First-principles data

r²SCAN+rVV10 run on PbI2 in C2/m finished: unit-cell volume (18 atoms) = 713.3 Å³
r2SCAN run on CdMg2Te3 in Imm2 finished: unit-cell volume (Z = 2) = 411.0 Å³
r²SCAN+U+rVV10 run on mcbirneyite (V2Cu3O8) finished: unit cell volume (Z = 1) = 151.5 Å³, volume per atom = 11.65 Å³
r2SCAN run on monoclinic ZnH2C4O6 in C2 finished: unit-cell volume = 290.2 Å³, number of atoms in the cell = 26, volume per atom = 11.16 Å³
r2SCAN run on tetragonal HgCs2O2 in I4/mmm finished: unit cell volume (Z = 2) = 284.1 Å³
PBEsol run on B1 AlAs finished: conventional cell volume (Z = 4) = 144.3 Å³, volume per atom = 18.04 Å³
PBEsol run on tetragonal Bi2CdMgLi2 in P-4m2 finished: volume of the unit cell (6 atoms) = 155.6 Å³
PET-MAD-S 1.6 (machine-learned potential) run on AlZnSn in P63mc finished: volume of the conventional unit cell = 125.7 Å³, number of formula units Z = 2
r2SCAN run on trigonal MoLa2O6 in P-3 finished: unit cell volume (9 atoms) = 113.7 Å³
MACE-MPA-0 (machine-learned potential) run on cubic Bi4Li3La3 in I-43d finished: cell volume V (Z = 4) = 1078 Å³
SevenNet-0 (machine-learned potential) run on rhombohedral Ca2YSbO6 in R3 finished: unit cell volume (hexagonal axes) = 416.0 Å³, number of formula units Z = 3
PBE run on trigonal LaLi3CS in P3m1 finished: unit cell volume = 89.54 Å³, number of atoms in the cell = 6
PBE run on orthorhombic Sn4In in Ccce finished: cell volume V (20 atoms) = 580.8 Å³
PBEsol run on zinc-blende SiGe in F-43m finished: unit-cell volume (8 atoms) = 170.0 Å³, volume per atom = 21.26 Å³
MS2 run on delafossite InCuO2 in R-3m finished: unit cell volume (hexagonal axes, Z = 3) = 164.0 Å³
PBEsol run on monoclinic Ag5Cd3 in Pm finished: conventional cell volume = 142.3 Å³, number of formula units Z = 1
r2SCAN run on tetragonal BiCaK in P4/nmm finished: unit cell volume (6 atoms) = 245.6 Å³
LDA+U run on chalcopyrite GaCuSe2 finished: volume of the unit cell = 336.7 Å³, number of atoms in the cell = 16
r2SCAN run on monoclinic SnCo4Ti8Sb3 in Cm finished: volume of the unit cell = 544.2 Å³, number of formula units Z = 2
LDA run on cubic HgTe in F-43m finished: volume of the unit cell = 265.6 Å³, number of formula units Z = 4
PBEsol run on cubic ZrHf3 in Pm-3m finished: unit cell volume = 87.00 Å³, number of formula units Z = 1, volume per atom = 21.75 Å³
PET-OMat-S (machine-learned potential) run on tetragonal CdPd2Dy2 in P4/mbm finished: cell volume V (10 atoms) = 222.6 Å³, volume per atom = 22.26 Å³
PBEsol run on IrAlF6 in R-3 finished: unit cell volume (hexagonal axes, Z = 3) = 275.4 Å³
r2SCAN run on tetragonal IrAl2O6 in P42/mnm finished: unit cell volume = 170.5 Å³, number of atoms in the cell = 18
r²SCAN+U+rVV10 run on tetragonal Mn2Rb3Br2Cl5 in I4/mmm finished: conventional cell volume = 681.1 Å³, number of formula units Z = 2
r²SCAN+rVV10 run on tetragonal Au8Hg3PbO16 in P-4 finished: cell volume V (Z = 1) = 371.0 Å³
r2SCAN run on orthorhombic Pt3KCsSe4 in Fmm2 finished: unit cell volume = 1035 Å³, number of atoms in the cell = 36
PBE0 run on orthorhombic Ga2Ru in Fddd finished: unit cell volume = 334.3 Å³, number of atoms in the cell = 24
PBEsol run on monoclinic Rb2I2BrCl in Cm finished: volume of the unit cell = 504.6 Å³, number of formula units Z = 2
vdW-DF-C09 run on monoclinic Al3YP2N2 in Cm finished: volume of the conventional unit cell (Z = 2) = 263.8 Å³
PBE run on monoclinic Sn3SiS8 in C2 finished: cell volume V = 687.1 Å³, number of atoms in the cell = 24
HSE06 run on orthorhombic NpBaO4 in Pbcm finished: cell volume (Z = 4) = 379.7 Å³, volume per atom = 15.82 Å³